Simulation summary

According to r2SCAN+rVV10 with HSE06 band edges, F-43m NiMnSb(100) on Fm-3m SrPo(100) (remark: this method failed a lab check: a barrier's change between two metals on one substrate) has an electron barrier of 0.71 eV.

At the r2SCAN with HSE06 band edges level, PtTe₂/AlN(0001) (remark: this method failed its lab check) shows an electron barrier of 1.42 eV and a hole barrier of 4.19 eV.